When C6H8IN3O2 in P-1 is calculated with HSE, the calculated electronic band gap is 3.30 eV.

We ran r²SCAN on Co1 Mo1 P1 in P-62m and found that its electric field gradient Vzz at Mo is -9.62 ×10²¹ V/m², its EFG asymmetry parameter η at the Mo site is 0.37, its unsigned quadrupole coupling constant (QCC) of Mo is 5.12 MHz, its Mo NQR frequency ν_NQR (highest line) is 1.50 MHz, its electric field gradient Vzz at Co is 1.01 ×10²¹ V/m² and its EFG asymmetry parameter η at the Co site is 0.29.